Simulation summary

La2Rh3CuGa4 in P-4m2 by r2SCAN → unit cell volume 187.7 Å³, number of atoms in the cell 10, volume per atom 18.77 Å³
CsAgF3 in I4/mcm by r2SCAN → unit cell volume (Z = 4) 357.4 Å³